Computed values

| compound | space group | system | theory | remark | result | lab value |
|---|---|---|---|---|---|---|
| 4H silicon carbide (11-20)/disilicon dinitride oxide (100) stack, coincidence cell 2 | - | - | r²SCAN+rVV10 with HSE06 band edges | - | valence band offset of SiC with respect to Si2N2O 1.20 eV; conduction band offset of SiC with respect to Si2N2O -2.31 eV | - |
| sodium titanium chloride NaTi2Cl6 | C2/m | - | hybrid DFT (HSE06) | - | calculated bandgap 1.02 eV | - |
| Nb4Si3 | P21/c | - | DFT (r2SCAN) | - | volume per atom 15.8 A^3/atom | - |
| KRbBr2F2 | Cmmm | (1,1) superlattice | hybrid DFT (HSE06) | - | average bond length from K to its 5 closest atoms 2.786 Å | - |
| Na2Sn4O9 | P-3c1 | - | hybrid DFT (HSE06) | - | calculated direct band gap 3.51 eV; calculated band gap with SOC 3.47 eV; crystal density 5.98 g cm⁻³; energy relative to the most stable decomposition products 63 meV/atom | - |
| triclinic CaSi2O5 | - | Li(Ca) center, site multiplicity 2, Wyckoff letter i, coordinates 0.11, 0.53, 0.21 | hybrid DFT (HSE06) | further charges may be stable | (0/-) charge transition level above the VBM 0.83 eV; (0/-) charge transition level below the CBM 6.10 eV | - |
| Sc5Si3(10-10) on top of strontium titanate (100) | - | - | r²SCAN+rVV10 | - | d_min (film–substrate) 2.02 Å; interface dipole potential step ΔV -0.75 eV | - |
| monoclinic tungstia | P21/c | V(W) center, Wyckoff 4e, x = 0.47, y = 0.53, z = 0.72 | r²SCAN with HSE06 band edges | - | (-/2-) charge transition level above the VBM 1.88 eV; (-/2-) charge transition level below the CBM 1.02 eV; (2-/6-) charge transition level above the VBM 2.11 eV; (2-/6-) charge transition level below the CBM 0.79 eV | - |
| NH4Be2(BO3)F2 | R3 | - | r²SCAN and r²SCAN+rVV10 | - | highest polar longitudinal optical phonon frequency 3562 1/cm | - |
| La2CuGaAl6 intermetallic | P4mm | - | DFT (r2SCAN) | - | La 5d electron count per atom (filled states) 2.3; occupied La 5d band centre relative to EF -2.48 eV; La 4f electron count per atom (filled states) 0.2; occupied La 4f band centre relative to EF -1.68 eV; Cu 3d electron count per atom (filled states) 9.7; occupied Cu 3d band centre relative to EF -3.78 eV | - |
| dysprosium nickel phosphide DyNi2P2 | I4/mmm | - | DFT (r2SCAN) | - | bulk modulus B 160 GPa | - |
| Mg3Zn7Ga2 intermetallic | R-3m | - | DFT (r2SCAN) | - | Im ε_inter at ħω = 0.5 eV 147; Im ε_inter at ħω = 0.75 eV 112; Im ε_inter at ħω = 1 eV 89; Im ε_inter at ħω = 1.25 eV 68; Im ε_inter at ħω = 1.5 eV 44; Im ε_inter at ħω = 2 eV 29 | - |
| NbAg2Au8 | C2/m | - | DFT (r2SCAN) | - | Im ε_inter at ħω = 0.5 eV 49; Im ε_inter at ħω = 0.75 eV 42; Im ε_inter at ħω = 1 eV 44; Im ε_inter at ħω = 1.25 eV 41; Im ε_inter at ħω = 1.5 eV 42; Im ε_inter at ħω = 2 eV 36 | - |
| spinel Y2ZnSe4 | - | - | r²SCAN+rVV10 | - | calculated bandgap 0.62 eV | - |
| Sb3SeS3 | P-1 | - | r²SCAN+SOC | The undoped crystal's own electrons and holes change the coefficient by 10 μV/K or more up to 10²¹ per cm³ at 300 K, up to 10²¹ at 600 K and up to 10²¹ at 900 K, and the second set's often at heavier doping and lower temperature too. Those values, of which some even have their sign reversed, hang on the overlap, and on giving electrons and holes the same relaxation time. r2SCAN can close a real gap. HSE06 gives these bands no gap | intrinsic Seebeck coefficient at 300 K -1 uV/K; intrinsic Seebeck coefficient at 600 K -3 uV/K; intrinsic Seebeck coefficient at 900 K -5 uV/K | - |
| Cu4CdZnGe2O8 | P2 | - | DFT (r2SCAN) | - | total magnetic moment per atom 0.00 μB per atom | - |
| Ta3Mo2Mn intermetallic | Cmmm | - | DFT (r2SCAN) | - | absorption cross section per unit volume of a small sphere in water from 400 to 700 nm 11 μm²/μm³; absorption cross section per unit volume of a small sphere in water from 700 to 1350 nm 5.0 μm²/μm³ | - |
| MnHfF6 | R-3 | - | r²SCAN+U | - | energy above hull (E_hull) 0.0 meV/atom; crystal density 4.45 g cm⁻³; spin-orbit-corrected formation energy per atom -3.665 eV per atom | MnHfF6 (Fm-3m): density = 4.25 g/cm³ (X-ray density, X-ray powder diffraction) |
| CaLaGa2 intermetallic | P4/mmm | - | DFT (r2SCAN) | - | real permittivity ε′ at 633 nm -7.7; imaginary dielectric function ε2(633 nm) 28 | - |
| tetragonal triiron boride | I-4 | - | DFT (r2SCAN) | - | E_form -0.14 eV per atom | - |
| SrNiRh2Ga4 intermetallic | R-3m | - | DFT (r2SCAN) | - | worst-axis ρ0λ 63.2 ×10⁻¹⁶ Ω m² | - |
| francium sodium cobalt hydride Fr2NaCoH6 | P-3m1 | - | hybrid DFT (HSE06) | - | calculated bandgap 3.90 eV | - |
| rubidium sodium uranium chloride Rb2NaUCl6 | P21/c | - | r²SCAN+U | - | energy above hull (E_hull) 20 meV/atom; crystal density 3.41 g cm⁻³ | - |
| LiSr3As2H | Pnma | - | DFT (r2SCAN) | - | absolute value of eQV_zz/h at the hydrogen nucleus 0.0017 MHz; H NQR frequency ν_NQR (highest line) 0.0013 MHz | - |